{"compound": "hexagonal tin tungsten oxide (Sn3W2O9)", "space_group": "P6_3/m", "system": "element: O", "method": "HSE06, with a core hole and no reference", "mean O 1s core-level binding energy from HSE06 core-hole calculations [eV]": 528.48}